First-principles data

* monoclinic Li3MgRu4Zn4 [Cm]: SevenNet-l3i5 (machine-learned potential) energy of formation 0.01 eV per atom
* cubic AuPd2Sn [Fm-3m]: r2SCAN energy of formation -0.36 eV per atom
* Ti6IrSe2 [P-62m]: r2SCAN energy of formation -0.82 eV per atom
* rhombohedral BiTa2V [R-3m]: r2SCAN+rVV10 energy of formation 0.08 eV per atom
* orthorhombic CoCrNiRh [Pmmm]: r2SCAN energy of formation -0.02 eV per atom
* trigonal CdMgTe4Zn2 [P3m1]: PBEsol energy of formation -0.48 eV per atom
* rhombohedral IrNb3O12Rb2 [R-3m]: r2SCAN energy of formation -2.21 eV per atom
* orthorhombic B4Cr2W [Immm]: r2SCAN energy of formation -0.36 eV per atom
* orthorhombic La2MgSr [Pmm2]: r2SCAN energy of formation 0.04 eV per atom
* hexagonal yttrium trialuminide [P6_3/mmc]: r2SCAN energy of formation -0.45 eV per atom
* orthorhombic Al2As3B5N4 [Imm2]: r2SCAN+rVV10 energy of formation -0.28 eV per atom
* Nb8Mo [I4/mmm]: r2SCAN energy of formation -0.03 eV per atom
* rhombohedral B4NPSb2 [R3m]: PET-OMAD-S (machine-learned potential) energy of formation 0.39 eV per atom
* hexagonal Ir2La3PtZn3 [P-62m]: r2SCAN energy of formation -0.77 eV per atom
* NaCr2CmO8 [I-4m2]: r2SCAN energy of formation -2.35 eV per atom
* triclinic F8Hg2KLi [P-1]: r2SCAN energy of formation -1.88 eV per atom